DFT results

cubic LiNi₂O₄ [P4₃32] was studied in r2SCAN+U, where its energy of formation equals -1.23 eV per atom. Within DFT-r2SCAN, double perovskite Ba₂ErRuO₆ is found to have a bulk over shear modulus of 1.72, a longitudinal sound speed of 6.09 km/s, a transverse sound speed of 3.48 km/s, a mean sound speed of 3.87 km/s, a Debye temperature of 474 K and a minimum lattice thermal conductivity of 1.2 W/(m K). cubic Cs₂LiNpCl₆ [Fm3̄m] was studied in r2SCAN+U, where its electrons per atom (filled shells, Cs 5p) equals 6.0, its band centre from the valence band top (filled shells, Cs 5p) equals -8.09 eV, its electrons per atom (filled shells, Np 6d) equals 1.7, its electrons per atom (filled shells, Np 5f) equals 4.2, its band centre from the valence band top (filled shells, Np 5f) equals -0.32 eV and its electrons per atom (filled shells, Cl 3p) equals 5.6. Within r2SCAN with spin–orbit coupling, p-type carriers in tetragonal SrGaAlS₄ [P4/nbm] is found to have a highest power factor over relaxation time (300 K) of 21 ×10¹⁰ W/(m K² s), a highest power factor over relaxation time (600 K) of 38 ×10¹⁰ W/(m K² s) and a highest power factor over relaxation time (900 K) of 49 ×10¹⁰ W/(m K² s).